{"formula": "GaSnON", "sg": "Pca21", "xc": "r2SCAN+rVV10", "calculated electronic band gap of a single layer [eV]": 2.97, "calculated minimum direct band gap of the monolayer [eV]": 3.41, "calculated monolayer bandgap with SOC [eV]": 2.96}
{"formula": "C49-TiSi2 on Si(110), with segregated P", "xc": "r2SCAN with HSE06 band edges", "remark": "this method failed its lab check", "electron Schottky barrier [eV]": 0.37, "hole Schottky barrier [eV]": 0.75}
{"formula": "orthorhombic Ca₄Al₃Ge", "sg": "Pmm2, #25", "xc": "r2SCAN", "bulk modulus B [GPa]": 39}
{"formula": "Co6OF11", "sg": "P1", "xc": "r2SCAN+U", "O-site V_zz [×10²¹ V/m²]": -3.41, "EFG asymmetry (O)": 0.30, "absolute value of the nuclear quadrupole coupling constant of oxygen [MHz]": 2.11, "highest pure quadrupole resonance frequency of oxygen [MHz]": 0.622}
{"formula": "hexagonal HfBeGe", "sg": "P6̄m2, #187", "xc": "PBEsol", "formation energy per atom [eV per atom]": -0.59}
{"formula": "tetragonal IrPd₄Pt₁₅", "sg": "P4/mmm, #123", "xc": "r2SCAN", "mean atoms-in-molecules (AIM) charge on Ir [e]": 0.19, "mean atoms-in-molecules (AIM) charge on Pd [e]": 0.18, "mean atoms-in-molecules (AIM) charge on Pt [e]": -0.06}
{"formula": "Ba2EuReO6", "sg": "Fm-3m", "case": "(110) surface, 8.9 Å film", "xc": "PBEsol", "remark": "not the ground state", "mean distance to the closest neighbouring atom [Å]": 2.118, "height difference between the highest and lowest nuclei in the film [Å]": 8.254, "minimum nearest-neighbour distance [Å]": 1.802}
{"formula": "monoclinic NaTlIn₂Cl₄", "sg": "P2/m, #10", "xc": "r2SCAN+rVV10", "3p orbital population per Cl atom (occupied states)": 5.5, "DOS-weighted average of E − E_VBM over occupied Cl 3p states [eV]": -3.50}
{"formula": "rhombohedral Sb₂SiTe₄", "sg": "R3̄m, #166", "xc": "HSE06+SOC", "σ/τ at zero doping and T = 600 K [×10¹⁸ per Ω m s]": 0.75, "σ/τ at zero doping and T = 900 K [×10¹⁸ per Ω m s]": 3.1}
{"formula": "3R-moly disulfide", "sg": "R3m, #160", "case": "Ge_Mo, site fraction 1/16", "xc": "PBEsol", "remark": "doubtful: it includes the strain energy of another functional's geometry", "substitution energy E_sub [eV]": 5.32}
{"formula": "Ba4Cu", "sg": "Cmce", "xc": "r2SCAN+rVV10", "worst-axis ρ_0λ [×10⁻¹⁶ Ω m²]": 72.9}
{"formula": "KTP-type potassium germanyl phosphate", "xc": "r2SCAN with HSE06 band edges", "remark": "only lower bounds", "E_C − E_F at the n-type dopability limit [eV]": 1.34}